First-principles data

crystal	symmetry	functional	remark	result
LaPdBr	P-3m1	r²SCAN+rVV10	-	hull distance 55 meV/atom; cohesive energy E<sub>c</sub> 4.83 eV per atom; ρ 6.16 g/cm^3
K<sub>3</sub>TmSc<sub>2</sub>O<sub>6</sub>	C2/m	r2SCAN meta-GGA	4f levels left out	hull distance 7 meV/atom; ρ 4.60 g/cm^3
Sr4RhTaO8	Cmmm	r2SCAN meta-GGA	-	hull distance 0.0 meV/atom; cohesive energy E<sub>c</sub> 5.93 eV per atom; ρ 6.42 g/cm^3; ΔE<sub>f</sub> with SOC -2.842 eV per atom
Li<sub>2</sub>PuMo<sub>2</sub>O<sub>10</sub>	P-1	r2SCAN meta-GGA	-	hull distance 0.0 meV/atom; cohesive energy E<sub>c</sub> 5.44 eV per atom; ρ 4.49 g/cm^3; ΔE<sub>f</sub> with SOC -2.390 eV per atom
Al(OH)2Cl·2H2O	C2/c	r²SCAN+rVV10	-	hull distance 8 meV/atom; cohesive energy E<sub>c</sub> 4.08 eV per atom; ρ 1.81 g/cm^3
KTlMnBr<sub>4</sub>	P2<sub>1</sub>/m	r²SCAN+U+rVV10	-	hull distance 45 meV/atom; ρ 4.42 g/cm^3; ΔE<sub>f</sub> with SOC -1.321 eV per atom
Na2SrThCl8	P2/m	r²SCAN+rVV10	-	hull distance 80 meV/atom; cohesive energy E<sub>c</sub> 4.20 eV per atom; ρ 3.06 g/cm^3; ΔE<sub>f</sub> with SOC -2.448 eV per atom
Mg<sub>3</sub>WO<sub>6</sub>	R-3	r2SCAN meta-GGA	-	hull distance 33 meV/atom; cohesive energy E<sub>c</sub> 5.76 eV per atom; ρ 5.38 g/cm^3; ΔE<sub>f</sub> with SOC -2.744 eV per atom
Tl<sub>2</sub>Pb<sub>3</sub>ThTe<sub>6</sub>	C2/m	r²SCAN+rVV10	-	hull distance 13 meV/atom; cohesive energy E<sub>c</sub> 3.64 eV per atom; ρ 7.94 g/cm^3; ΔE<sub>f</sub> with SOC -0.627 eV per atom
InCSO3F3	P-1	r²SCAN+rVV10	-	hull distance 441 meV/atom; cohesive energy E<sub>c</sub> 4.21 eV per atom; ρ 3.14 g/cm^3
CsK<sub>3</sub>Cd<sub>2</sub>H<sub>8</sub>	P-3m1	r2SCAN meta-GGA	-	hull distance 62 meV/atom; cohesive energy E<sub>c</sub> 1.90 eV per atom; ρ 2.58 g/cm^3
LaGdCl<sub>3</sub>	C2/m	r²SCAN+rVV10	-	hull distance 78 meV/atom; cohesive energy E<sub>c</sub> 4.71 eV per atom; ρ 4.71 g/cm^3